monoclinic Bi<sub>4</sub>As<sub>3</sub>Te in Pm, No. 6 by r2SCAN+rVV10 → electrons per atom (filled shells, As 4p) 3.6, band centre from the Fermi level (filled shells, As 4p) -3.21 eV, electrons per atom (filled shells, Te 5s) 1.9, band centre from the Fermi level (filled shells, Te 5s) -11.81 eV, electrons per atom (filled shells, Te 5p) 4.3, band centre from the Fermi level (filled shells, Te 5p) -3.44 eV
cubic Laves phase CaNi<sub>2</sub> by r2SCAN+SOC → orbital moments (spins along a, Ni) 0.019 μB
amorphous C95B5 at 3.021 g/cm³ by r2SCAN+rVV10 (remark: a learned potential made the glass; this method failed its lab check; its conductivities tend to be low) → Allen-Feldman thermal conductivity (600 K) 3.50 W/(m K)
CsCl-type CoGa, Zr replacing Ga, 1-in-16 replacement by BEEF-vdW (remark: doubtful: it includes the strain energy of another functional's geometry) → substitution energy -0.68 eV
tetragonal Ti<sub>3</sub>Pd<sub>5</sub> in P4/mmm, No. 123, uniaxially strained by +2.4% along [100] by HSE06 → volume 15.3 Å³ per atom
monoclinic ZrMoO<sub>5</sub> in P2<sub>1</sub>/c, No. 14 by r2SCAN+rVV10 → density 4.93 g/cm³, energy above competing phases 95 meV/atom, cohesive energy 6.48 eV/atom
tetragonal La<sub>2</sub>AsPO<sub>8</sub> in I-4, No. 82, uniaxially strained by -1% along [100] by HSE06 → calculated smallest direct gap 6.570 eV, energy relative to the unstrained cell 0.501 meV/atom, uniaxial stress, positive in tension -1.024 GPa
Ni12IrPt3 in P4/mmm by r2SCAN → formation energy -0.06 eV per atom
tetragonal NaLiSrSiO<sub>4</sub> in I-4, No. 82 by LDA → bulk modulus 100 GPa
cubic Na<sub>8</sub>ZrP<sub>4</sub> in Fd-3m, No. 227 by r2SCAN → electron density of states mass 0.79 m_e, effective density of conduction states at 300 K 1.8e+19 per cm³, distance to the next conduction band 0.24 eV, hole mass 1.6 m_e, hole density of states mass 3.1 m_e, effective density of valence states at 300 K 1.4e+20 per cm³
monoclinic Sr<sub>2</sub>SnI<sub>6</sub> in C2/m, No. 12 by rVV10 → lowest optical phonon at the zone centre (negative if imaginary) 18.29 cm⁻¹
monoclinic Sr<sub>2</sub>Cu<sub>4</sub>Zn<sub>5</sub> in C2/m, No. 12 by r2SCAN → unscreened plasma energy of free electrons 4.20 eV, least unscreened plasma energy over polarisations 3.50 eV, lowest plasmon 10.75 eV, plasmonic quality −ε1/ε2 at 633 nm 1.3, sunlight absorbed by an opaque piece 26 %, daylight through a 10 nm film 35 %
monoclinic Ba<sub>2</sub>GeSe<sub>4</sub> in P2<sub>1</sub>/m, No. 11 by r2SCAN → formation energy -1.60 eV per atom
tetragonal WAgGa<sub>2</sub> in P4/mmm, No. 123 by vdW-DF3-opt1 (remark: doubtful) → mean Fermi velocity 6.144 10⁵ m/s
orthorhombic TiMoPt<sub>2</sub> in Pmma, No. 51 by r2SCAN → formation energy -0.70 eV per atom
a-Si<sub>0.66</sub>Al<sub>0.34</sub>O<sub>0.563</sub>N<sub>0.845</sub> by r2SCAN+rVV10 (remark: a learned potential made the glass) → Cahill-Pohl minimum thermal conductivity at 300 K 1.5 W/(m K), Cahill-Pohl minimum thermal conductivity at high temperature 2.1 W/(m K), longitudinal speed of sound 8.99 km/s, transverse speed of sound 5.13 km/s